Simulation summary

Boltzmann equation in the hybrid HSE06, with Sb's mass set to 74.9 gives BeZnGe2Sb4 [I-42m] (temperature: 300, mass of: Sb, mass: 74.9) (remark: without scattering by electrons; metallic, and in good metals electrons carry most of the heat; the lattice part leaves out scattering by electrons, so may be too high) a lattice thermal conductivity along the b axis at 300 K from the Boltzmann transport equation in HSE06 with the atomic mass of one element changed of 24.40 W/(m K) and a lattice thermal conductivity along the c axis at 300 K (BTE, HSE06) with the atomic mass of one element altered of 21.46 W/(m K).